r²SCAN+rVV10 run on HgIn4Te3 (No. 13) finished: C_v(50 K) = 134.4 J/(mol K), C_v(100 K) = 179.2 J/(mol K), C_v(200 K) = 194.4 J/(mol K), C_v(298 K) = 196.8 J/(mol K), C_v(600 K) = 199.2 J/(mol K), C_v(1000 K) = 199.2 J/(mol K)
r²SCAN run on ZrAu3 (No. 59) finished: C_v(50 K) = 52.4 J/(mol K), C_v(100 K) = 82.0 J/(mol K), C_v(200 K) = 94.8 J/(mol K), C_v(298 K) = 97.2 J/(mol K), C_v(600 K) = 99.2 J/(mol K), C_v(1000 K) = 99.6 J/(mol K)
r²SCAN run on BaCu2F7 (No. 15) finished: C_v(50 K) = 45 J/(mol K), C_v(100 K) = 112 J/(mol K), C_v(200 K) = 187 J/(mol K), C_v(298 K) = 216 J/(mol K), C_v(600 K) = 240 J/(mol K), C_v(1000 K) = 246 J/(mol K)
r²SCAN+rVV10 run on Ba2SrBi2 (No. 164) finished: C_v(50 K) = 87.0 J/(mol K), C_v(100 K) = 113.0 J/(mol K), C_v(200 K) = 121.5 J/(mol K), C_v(298 K) = 123.5 J/(mol K), C_v(600 K) = 124.5 J/(mol K), C_v(1000 K) = 124.5 J/(mol K)
r²SCAN run on MgCN2 (P63/mmc) finished: C_v(50 K) = 4.0 J/(mol K), C_v(100 K) = 21.2 J/(mol K), C_v(200 K) = 49.6 J/(mol K), C_v(298 K) = 63.6 J/(mol K), C_v(600 K) = 82.0 J/(mol K), C_v(1000 K) = 90.8 J/(mol K)
r²SCAN run on Bi2Cu2O2SeS (No. 99) finished: C_v(50 K) = 75.2 J/(mol K), C_v(100 K) = 125.6 J/(mol K), C_v(200 K) = 168.8 J/(mol K), C_v(298 K) = 183.2 J/(mol K), C_v(600 K) = 195.2 J/(mol K), C_v(1000 K) = 197.6 J/(mol K)
r²SCAN+rVV10 run on Mg3CdTe4 (No. 115) finished: C_v(50 K) = 82.4 J/(mol K), C_v(100 K) = 136.8 J/(mol K), C_v(200 K) = 177.6 J/(mol K), C_v(298 K) = 188.8 J/(mol K), C_v(600 K) = 196.8 J/(mol K), C_v(1000 K) = 198.4 J/(mol K)
r²SCAN+rVV10 run on SrCuScTe2Se (No. 63) finished: C_v(50 K) = 64.8 J/(mol K), C_v(100 K) = 114.0 J/(mol K), C_v(200 K) = 139.2 J/(mol K), C_v(298 K) = 144.6 J/(mol K), C_v(600 K) = 148.2 J/(mol K), C_v(1000 K) = 149.4 J/(mol K)
r²SCAN run on Cd2SnSiP4 (No. 82) finished: C_v(50 K) = 52.0 J/(mol K), C_v(100 K) = 98.4 J/(mol K), C_v(200 K) = 153.6 J/(mol K), C_v(298 K) = 175.2 J/(mol K), C_v(600 K) = 192.8 J/(mol K), C_v(1000 K) = 196.8 J/(mol K)
r²SCAN+rVV10 run on C12H6MnN2O4 (No. 15) finished: C_v(50 K) = 50 J/(mol K), C_v(100 K) = 108 J/(mol K), C_v(200 K) = 188 J/(mol K), C_v(298 K) = 258 J/(mol K), C_v(600 K) = 418 J/(mol K), C_v(1000 K) = 512 J/(mol K)
r²SCAN run on β-BiNbO4 finished: C_v(50 K) = 25.2 J/(mol K), C_v(100 K) = 56.4 J/(mol K), C_v(200 K) = 97.8 J/(mol K), C_v(298 K) = 118.8 J/(mol K), C_v(600 K) = 139.8 J/(mol K), C_v(1000 K) = 145.8 J/(mol K) [experiment: BiNbO4 (phase not stated): heat capacity = 121.3 J/(mol K) (298.15 K)]
r²SCAN run on tetragonal Fe3B (No. 82) finished: C_v(50 K) = 10.0 J/(mol K), C_v(100 K) = 37.2 J/(mol K), C_v(200 K) = 70.4 J/(mol K), C_v(298 K) = 84.0 J/(mol K), C_v(600 K) = 95.2 J/(mol K), C_v(1000 K) = 98.0 J/(mol K)